1. rhombohedral BaIrZnIn (space group No. 160): r2SCAN meta-GGA (remark: metallic, and in good metals electrons carry most of the heat) electronic thermal conductivity by Wiedemann Franz at 300 K 13 W/(m K), bulk over shear modulus 3.37, longitudinal sound speed 3.16 km/s, transverse sound speed 1.46 km/s, mean sound speed 1.64 km/s, Debye temperature 165 K, minimum lattice thermal conductivity 0.38 W/(m K)
2. cubic GeSi7 (space group No. 215), neutral Ge vacancy, Ge-rich growth conditions: r2SCAN meta-GGA formation energy 4.03 eV
3. hexagonal In4Se3S (space group No. 186): AMSET without the carriers' screening of phonons (r2SCAN's bands fitted to HSE06's, with spin-orbit coupling) mobility of electrons at 600 K by AMSET 175 cm²/(V s), peak power factor with electrons at 600 K by AMSET 4.6 μW/(cm K²), Seebeck coefficient with 10¹⁹ electrons per cm³ at 600 K by AMSET -156 μV/K, peak figure of merit with electrons at 600 K for an assumed lattice 0.24, mobility of electrons at 600 K by AMSET along the second-best axis 159 cm²/(V s), rate at which polar phonons scatter electrons in the pure crystal at 600 K 58.5 per ps
4. 2H-MoS2 (space group No. 194), C–Ta defect pair (C_S–Ta_Mo): HSE06 hybrid DFT binding energy (positive if they attract) (C_S(0) + Ta_Mo(-1) → C_S–Ta_Mo(-1)) -0.18 eV, binding energy (positive if they attract) (C_S(-1) + Ta_Mo(-1) → C_S–Ta_Mo(-2)) -0.74 eV